Sn(SCN)F (Pnma) | r²SCAN+SOC | valence spin splitting 0.00 meV | valence spin splitting coefficient α 0.00 eV Å | conduction spin splitting 0.00 meV | conduction spin splitting coefficient α 0.00 eV Å
Ba4OSe3 (Pmm2) | r²SCAN+SOC | valence spin splitting 0.00 meV | valence spin splitting coefficient α 0.17 eV Å | conduction spin splitting 0.00 meV
tin monoxide (Pmn2_1) | r²SCAN+SOC | valence spin splitting 1 meV | valence spin splitting coefficient α 0.05 eV Å | conduction spin splitting 150 meV
MgZnF4 (C2/m) | r²SCAN+SOC | valence spin splitting 0.00 meV | valence spin splitting coefficient α 0.00 eV Å | conduction spin splitting 0.00 meV | conduction spin splitting coefficient α 0.00 eV Å
NaInTe2 (I4/mcm) | r²SCAN+SOC | valence spin splitting 0.00 meV | valence spin splitting coefficient α 0.00 eV Å | conduction spin splitting 0.00 meV | conduction spin splitting coefficient α 0.00 eV Å
ZnBeS2 (Pmc2_1) | r²SCAN+SOC | valence spin splitting 0.00 meV | conduction spin splitting 0.00 meV
Ba2ZnAs2 (Ibam) | r²SCAN+SOC | valence spin splitting 0.00 meV | valence spin splitting coefficient α 0.00 eV Å | conduction spin splitting 0.00 meV | conduction spin splitting coefficient α 0.00 eV Å
Ag2Sb2S5 (P-1) | r²SCAN+SOC | valence spin splitting 0.00 meV | valence spin splitting coefficient α 0.00 eV Å | conduction spin splitting 0.00 meV | conduction spin splitting coefficient α 0.00 eV Å
C3H9ClOPdS (P2_1/c) | r²SCAN+SOC | valence spin splitting 0.00 meV | valence spin splitting coefficient α 0.00 eV Å | conduction spin splitting 0.00 meV | conduction spin splitting coefficient α 0.00 eV Å
BaAu2GeSe4 (I222) | r²SCAN+SOC | valence spin splitting 26 meV | valence spin splitting coefficient α 0.30 eV Å | conduction spin splitting 5 meV | conduction spin splitting coefficient α 0.15 eV Å
Ba2GaAsTe5 (Cmc2_1) | r²SCAN+SOC | valence spin splitting 93 meV | conduction spin splitting 27 meV | conduction spin splitting coefficient α 0.74 eV Å
KYO2 (R-3m) | r²SCAN+SOC | valence spin splitting 0.00 meV | valence spin splitting coefficient α 0.00 eV Å | conduction spin splitting 0.00 meV | conduction spin splitting coefficient α 0.00 eV Å